{"formula": "Al₅PAs₄", "sg": "R3m, rhombohedral", "xc": "PBEsol+D3(BJ)", "conventional cell volume (hexagonal axes) [Å³]": 666.0, "number of formula units Z": 3}